[DFT-PBEsol] Rb3TaTe2Po2 (Fmm2): volume of the conventional unit cell = 1373 Å³, number of atoms in the cell = 32
[r2SCAN+rVV10] intermetallic Cu3Ni3Cd2 (Pmmm, no. 47): volume of the conventional unit cell (8 atoms) = 102.0 Å³, volume per atom = 12.75 Å³
[rSCAN] Mg3S2Se (P3m1): volume of the conventional unit cell (Z = 1) = 142.0 Å³
[rVV10] GdCd4O(BO3)3 (Cm): volume of the conventional unit cell = 447.8 Å³, number of formula units Z = 2
[DFT (r2SCAN)] Ba3SrTa2Mo2O12 (Pn-3m): volume of the conventional unit cell = 544.8 Å³, number of formula units Z = 2
[SevenNet-0 (machine-learned potential)] AgCuF3 (silver copper fluoride) (Pnma, no. 62): volume of the conventional unit cell = 255.4 Å³, number of atoms in the cell = 20, volume per atom = 12.77 Å³
[revPBE+D3(BJ)] AlAs (aluminium arsenide): volume of the conventional unit cell = 181.8 Å³, number of formula units Z = 4
[DFT-PBEsol] B3P2As (P3m1): volume of the conventional unit cell = 73.39 Å³, number of atoms in the cell = 6
[DFT-PBEsol] BaNiCl6 (R-3m): volume of the conventional unit cell (hexagonal axes) = 559.3 Å³, number of atoms in the cell = 24, volume per atom = 23.30 Å³
[DFT (r2SCAN)] half-Heusler TaIrGe: volume of the conventional unit cell (12 atoms) = 214.2 Å³
[DFT (r2SCAN)] CsRbSn2P2 (cesium rubidium tin phosphide) (Pmc2_1, no. 26): volume of the conventional unit cell = 414.5 Å³, number of formula units Z = 2, volume per atom = 34.54 Å³
[SevenNet-0 (machine-learned potential)] AgNiSn2 (P-3m1): volume of the conventional unit cell = 81.95 Å³, number of atoms in the cell = 4, volume per atom = 20.49 Å³
[DFT-PBE] body-centered cubic tantalum metal: volume of the conventional unit cell = 36.56 Å³, number of atoms in the cell = 2, volume per atom = 18.28 Å³
[r2SCAN+rVV10] Rh2InTe (rhodium indium telluride) (P2_1/c, no. 14): volume of the conventional unit cell = 297.8 Å³, number of formula units Z = 4, volume per atom = 18.61 Å³
[DFT (r2SCAN)] ScPdSi (scandium palladium silicide) (P-6m2, no. 187): volume of the conventional unit cell = 99.40 Å³, number of atoms in the cell = 6, volume per atom = 16.57 Å³
[PBE+D3(BJ)] CdHgBr4 (C2/m): volume of the conventional unit cell (12 atoms) = 354.4 Å³